Co₂Pd (No. 164) by EAM (force field) → cell volume (3 atoms) 37.85 Å³
ZnBr2 (I41/acd) by HSEsol → cell volume 3046 Å³, number of formula units Z 32, volume per atom 31.73 Å³
C-type Y₂O₃ by MS2 → cell volume 1188 Å³, number of atoms in the cell 80
tetragonal YC₂ by PBE → cell volume 83.64 Å³, number of formula units Z 2